In<sub>2</sub>MoO<sub>6</sub> (P4<sub>2</sub>/mnm, tetragonal) was studied in r2SCAN meta-GGA, where its Bader volume averaged over In sites equals 11.5 Å3, its Bader volume averaged over Mo sites equals 8.4 Å3 and its Bader volume averaged over O sites equals 13.2 Å3.

Ge<sub>2</sub>Rh<sub>3</sub>Y (P6<sub>3</sub>/mmc, hexagonal) was studied in r2SCAN meta-GGA, where its Bader volume averaged over Y sites equals 14.1 Å3, its Bader volume averaged over Rh sites equals 17.9 Å3 and its Bader volume averaged over Ge sites equals 15.0 Å3.

TaBr4F6 (P21/c) was studied in r²SCAN+rVV10, where its Bader volume averaged over Ta sites equals 8.6 Å3, its Bader volume averaged over Br sites equals 29.1 Å3 and its Bader volume averaged over F sites equals 15.5 Å3.

Y2PtAgAl4 (Amm2) was studied in r2SCAN meta-GGA, where its Bader volume averaged over Y sites equals 15.9 Å3, its Bader volume averaged over Pt sites equals 35.6 Å3, its Bader volume averaged over Ag sites equals 29.1 Å3 and its Bader volume averaged over Al sites equals 14.2 Å3.

Within r2SCAN meta-GGA, FeMn<sub>2</sub> (Cmcm, orthorhombic) is found to have a Bader volume averaged over Mn sites of 13.6 Å3 and a Bader volume averaged over Fe sites of 13.5 Å3.

Within r2SCAN meta-GGA, BS<sub>3</sub>Tl (P2<sub>1</sub>/c, monoclinic) is found to have a Bader volume averaged over Tl sites of 31.1 Å3, a Bader volume averaged over B sites of 3.6 Å3 and a Bader volume averaged over S sites of 25.2 Å3.

Within r2SCAN meta-GGA, Sr5Ta4O15 (P-3m1) is found to have a Bader volume averaged over Sr sites of 16.3 Å3, a Bader volume averaged over Ta sites of 9.0 Å3 and a Bader volume averaged over O sites of 13.5 Å3.

Within r²SCAN+U, Ag2CuF6 (P21/c) is found to have a Bader volume averaged over Ag sites of 16.1 Å3, a Bader volume averaged over Cu sites of 9.4 Å3 and a Bader volume averaged over F sites of 14.8 Å3.